First-principles data

Task: estimate the r2SCAN result for SrLaAuGe (No. 216).
Answer: cell volume (Z = 4) 436.1 Å³

Task: estimate the r2SCAN result for MnSn3S6 (No. 11).
Answer: cell volume (Z = 2) 448.8 Å³ and volume per atom 22.44 Å³